Computed values

| Compound | Space group | Functional | Result |
|---|---|---|---|
| LiFeSe4O10 | Pnc2 | r2SCAN+U | u_rms(Li) along a at 298 K 0.135 angstrom; u_rms(Li) along b at 298 K 0.143 angstrom; rms displacement of Li along c at 298 K 0.135 angstrom; u_rms(Fe) along a at 298 K 0.087 angstrom; u_rms(Fe) along b at 298 K 0.084 angstrom; rms displacement of Fe along c at 298 K 0.079 angstrom |
| Ba3SrZn2W2O12 | R3m | r²SCAN | rms displacement of Ba along c at 298 K 0.077 angstrom; u_rms,⊥c(Ba, 298 K) 0.077 angstrom; rms displacement of Sr along c at 298 K 0.106 angstrom; u_rms,⊥c(Sr, 298 K) 0.113 angstrom; rms displacement of Zn along c at 298 K 0.078 angstrom; u_rms,⊥c(Zn, 298 K) 0.078 angstrom |
| Li4Ca2MgSi2N6 | C2/m | r²SCAN | u_rms(Li) along a at 298 K 0.105 angstrom; u_rms(Li) along b at 298 K 0.111 angstrom; rms displacement of Li along c at 298 K 0.098 angstrom; u_rms(Ca) along a at 298 K 0.069 angstrom; u_rms(Ca) along b at 298 K 0.069 angstrom; rms displacement of Ca along c at 298 K 0.071 angstrom |
| GaAl2CrS6 | C2/c | r²SCAN | u_rms(Ga) along a at 298 K 0.105 angstrom; u_rms(Ga) along b at 298 K 0.098 angstrom; rms displacement of Ga along c at 298 K 0.088 angstrom; u_rms(Al) along a at 298 K 0.085 angstrom; u_rms(Al) along b at 298 K 0.085 angstrom; rms displacement of Al along c at 298 K 0.084 angstrom |
| BaIrSbO6 | P312 | r²SCAN | rms displacement of Ba along c at 298 K 0.080 angstrom; u_rms,⊥c(Ba, 298 K) 0.104 angstrom; rms displacement of Ir along c at 298 K 0.078 angstrom; u_rms,⊥c(Ir, 298 K) 0.065 angstrom; rms displacement of Sb along c at 298 K 0.085 angstrom; u_rms,⊥c(Sb, 298 K) 0.067 angstrom |
| Pb3AlF9·H2O | P-1 | r²SCAN | u_rms(O) along a at 298 K 0.122 angstrom; u_rms(O) along b at 298 K 0.135 angstrom; rms displacement of O along c at 298 K 0.134 angstrom; u_rms(H) along a at 298 K 0.162 angstrom; u_rms(H) along b at 298 K 0.182 angstrom; rms displacement of H along c at 298 K 0.192 angstrom |
| AcBrClF | R3m | r2SCAN+rVV10 | rms displacement of Ac along c at 298 K 0.176 angstrom; u_rms,⊥c(Ac, 298 K) 0.082 angstrom; rms displacement of Br along c at 298 K 0.144 angstrom; u_rms,⊥c(Br, 298 K) 0.144 angstrom; rms displacement of Cl along c at 298 K 0.141 angstrom; u_rms,⊥c(Cl, 298 K) 0.141 angstrom |
| Mg2GaPN4 | Pmn2_1 | r²SCAN | u_rms(P) along a at 298 K 0.054 angstrom; u_rms(P) along b at 298 K 0.051 angstrom; rms displacement of P along c at 298 K 0.052 angstrom; u_rms(N) along a at 298 K 0.066 angstrom; u_rms(N) along b at 298 K 0.062 angstrom; rms displacement of N along c at 298 K 0.065 angstrom |
| layered LiCoO2 | - | r2SCAN+U | rms displacement of Li along c at 298 K 0.099 angstrom; u_rms,⊥c(Li, 298 K) 0.111 angstrom; rms displacement of Co along c at 298 K 0.055 angstrom; u_rms,⊥c(Co, 298 K) 0.045 angstrom; rms displacement of O along c at 298 K 0.065 angstrom; u_rms,⊥c(O, 298 K) 0.060 angstrom |
| Sr2Ti6O13 | C2/m | r2SCAN+U | u_rms(O) along a at 298 K 0.089 angstrom; u_rms(O) along b at 298 K 0.090 angstrom; rms displacement of O along c at 298 K 0.086 angstrom |
| LaY3Sc4O12 | Pm | r²SCAN | u_rms(Sc) along a at 298 K 0.063 angstrom; u_rms(Sc) along b at 298 K 0.063 angstrom; rms displacement of Sc along c at 298 K 0.062 angstrom; u_rms(O) along a at 298 K 0.081 angstrom; u_rms(O) along b at 298 K 0.089 angstrom; rms displacement of O along c at 298 K 0.079 angstrom |
| ZrVO4 | P2/c | r2SCAN+U | u_rms(O) along a at 298 K 0.069 angstrom; u_rms(O) along b at 298 K 0.069 angstrom; rms displacement of O along c at 298 K 0.070 angstrom |
| CdCo(AsO4)(OH) | Pnma | r2SCAN+U | u_rms(H) along a at 298 K 0.113 angstrom; u_rms(H) along b at 298 K 0.157 angstrom; rms displacement of H along c at 298 K 0.156 angstrom; u_rms(As) along a at 298 K 0.077 angstrom; u_rms(As) along b at 298 K 0.078 angstrom; rms displacement of As along c at 298 K 0.069 angstrom |
| Er(OH)3 | P6_3/m | r²SCAN | rms displacement of Er along c at 298 K 0.063 angstrom; u_rms,⊥c(Er, 298 K) 0.080 angstrom; rms displacement of O along c at 298 K 0.095 angstrom; u_rms,⊥c(O, 298 K) 0.092 angstrom; rms displacement of H along c at 298 K 0.232 angstrom; u_rms,⊥c(H, 298 K) 0.154 angstrom |
| MgFeGe2O6 | C2/c | r2SCAN+U | u_rms(Ge) along a at 298 K 0.062 angstrom; u_rms(Ge) along b at 298 K 0.067 angstrom; rms displacement of Ge along c at 298 K 0.062 angstrom; u_rms(O) along a at 298 K 0.080 angstrom; u_rms(O) along b at 298 K 0.081 angstrom; rms displacement of O along c at 298 K 0.076 angstrom |
| ScAl3N4 | Cm | r²SCAN | u_rms(N) along a at 298 K 0.065 angstrom; u_rms(N) along b at 298 K 0.064 angstrom; rms displacement of N along c at 298 K 0.063 angstrom |
| Sr2ScF7 | P21/c | r²SCAN | u_rms(F) along a at 298 K 0.116 angstrom; u_rms(F) along b at 298 K 0.106 angstrom; rms displacement of F along c at 298 K 0.104 angstrom |
| BaGa2Te2Se2 | Cccm | r2SCAN+rVV10 | u_rms(Te) along a at 298 K 0.113 angstrom; u_rms(Te) along b at 298 K 0.138 angstrom; rms displacement of Te along c at 298 K 0.108 angstrom; u_rms(Se) along a at 298 K 0.115 angstrom; u_rms(Se) along b at 298 K 0.117 angstrom; rms displacement of Se along c at 298 K 0.127 angstrom |
| C4H4CuN4O6 | Pmna | r2SCAN+rVV10 | u_rms(O) along a at 298 K 0.236 angstrom; u_rms(O) along b at 298 K 0.152 angstrom; rms displacement of O along c at 298 K 0.141 angstrom; u_rms(N) along a at 298 K 0.139 angstrom; u_rms(N) along b at 298 K 0.139 angstrom; rms displacement of N along c at 298 K 0.131 angstrom |
| ScIrO4 | P2_1/c | r²SCAN | u_rms(O) along a at 298 K 0.078 angstrom; u_rms(O) along b at 298 K 0.073 angstrom; rms displacement of O along c at 298 K 0.076 angstrom |
| YIrSn | Pnma | r²SCAN | u_rms(Y) along a at 298 K 0.085 angstrom; u_rms(Y) along b at 298 K 0.089 angstrom; rms displacement of Y along c at 298 K 0.085 angstrom; u_rms(Ir) along a at 298 K 0.089 angstrom; u_rms(Ir) along b at 298 K 0.077 angstrom; rms displacement of Ir along c at 298 K 0.081 angstrom |
| CsHoCdTe3 | Cmcm | r2SCAN+rVV10 | u_rms(Cs) along a at 298 K 0.149 angstrom; u_rms(Cs) along b at 298 K 0.144 angstrom; rms displacement of Cs along c at 298 K 0.183 angstrom; u_rms(Ho) along a at 298 K 0.103 angstrom; u_rms(Ho) along b at 298 K 0.133 angstrom; rms displacement of Ho along c at 298 K 0.106 angstrom |
| MgSe2 | Pnnm | r²SCAN | u_rms(Mg) along a at 298 K 0.112 angstrom; u_rms(Mg) along b at 298 K 0.109 angstrom; rms displacement of Mg along c at 298 K 0.126 angstrom; u_rms(Se) along a at 298 K 0.091 angstrom; u_rms(Se) along b at 298 K 0.095 angstrom; rms displacement of Se along c at 298 K 0.119 angstrom |
| Sr2CuRhO5 | Cmc2_1 | r²SCAN | u_rms(Sr) along a at 298 K 0.071 angstrom; u_rms(Sr) along b at 298 K 0.089 angstrom; rms displacement of Sr along c at 298 K 0.086 angstrom; u_rms(Cu) along a at 298 K 0.077 angstrom; u_rms(Cu) along b at 298 K 0.114 angstrom; rms displacement of Cu along c at 298 K 0.125 angstrom |
| Ba2CaP2 | P2_1/c | r2SCAN+rVV10 | u_rms(P) along a at 298 K 0.129 angstrom; u_rms(P) along b at 298 K 0.124 angstrom; rms displacement of P along c at 298 K 0.117 angstrom |
| CrSiAsO | Pmc2_1 | r²SCAN | u_rms(Cr) along a at 298 K 0.080 angstrom; u_rms(Cr) along b at 298 K 0.082 angstrom; rms displacement of Cr along c at 298 K 0.079 angstrom; u_rms(Si) along a at 298 K 0.087 angstrom; u_rms(Si) along b at 298 K 0.084 angstrom; rms displacement of Si along c at 298 K 0.106 angstrom |
| Tl2SbF5 | Cmcm | r2SCAN+rVV10 | u_rms(Tl) along a at 298 K 0.153 angstrom; u_rms(Tl) along b at 298 K 0.157 angstrom; rms displacement of Tl along c at 298 K 0.163 angstrom; u_rms(Sb) along a at 298 K 0.127 angstrom; u_rms(Sb) along b at 298 K 0.120 angstrom; rms displacement of Sb along c at 298 K 0.135 angstrom |
| Ca4Bi6O13 | Amm2 | r²SCAN | u_rms(Ca) along a at 298 K 0.098 angstrom; u_rms(Ca) along b at 298 K 0.089 angstrom; rms displacement of Ca along c at 298 K 0.082 angstrom; u_rms(Bi) along a at 298 K 0.085 angstrom; u_rms(Bi) along b at 298 K 0.089 angstrom; rms displacement of Bi along c at 298 K 0.087 angstrom |
| K2MgZn2Se4 | C2/m | r2SCAN+rVV10 | u_rms(K) along a at 298 K 0.143 angstrom; u_rms(K) along b at 298 K 0.143 angstrom; rms displacement of K along c at 298 K 0.144 angstrom; u_rms(Mg) along a at 298 K 0.211 angstrom; u_rms(Mg) along b at 298 K 0.106 angstrom; rms displacement of Mg along c at 298 K 0.121 angstrom |
| NiPtIrO6 | P-31c | r2SCAN+U | rms displacement of Ni along c at 298 K 0.076 angstrom; u_rms,⊥c(Ni, 298 K) 0.067 angstrom; rms displacement of Pt along c at 298 K 0.061 angstrom; u_rms,⊥c(Pt, 298 K) 0.051 angstrom; rms displacement of Ir along c at 298 K 0.061 angstrom; u_rms,⊥c(Ir, 298 K) 0.051 angstrom |
| BaSi2O5 | C2/c | r²SCAN | u_rms(O) along a at 298 K 0.119 angstrom; u_rms(O) along b at 298 K 0.120 angstrom; rms displacement of O along c at 298 K 0.109 angstrom |
| rhombohedral BiAlO3 | R3c | r²SCAN | rms displacement of Bi along c at 298 K 0.067 angstrom; u_rms,⊥c(Bi, 298 K) 0.085 angstrom; rms displacement of Al along c at 298 K 0.067 angstrom; u_rms,⊥c(Al, 298 K) 0.066 angstrom; rms displacement of O along c at 298 K 0.076 angstrom; u_rms,⊥c(O, 298 K) 0.080 angstrom |